Simulation summary

Within r2SCAN meta-GGA, BaHF (barium hydride fluoride) in F-43m, #216 is found to have a magnetic moment per formula unit of 0.00 μB.